DFT results

With DFT (r2SCAN), we obtain for AlNaTe$_2$ (space group P-1) a ΔE$_f$ of -0.83 eV/atom. With revM11, we obtain for MgO$_4$SnZn (space group Cm) a calculated width of the largest electronic gap close to E$_F$ of 7.871 eV and a calculated E$_{LUMO}$ − E$_{HOMO}$ of 7.871 eV.